Simulation summary

BaCO3 [R3m] (at 300 K) was studied in r²SCAN, where its isochoric heat capacity equals 1.84 MJ/(m³ K).
Within r²SCAN, monoclinic Ca3 O12 Sr1 Ti4 [Pm] (at 300 K) is found to have an isochoric heat capacity of 2.87 MJ/(m³ K) and a cubic forces at classical thermal displacements percent of harmonic of 14.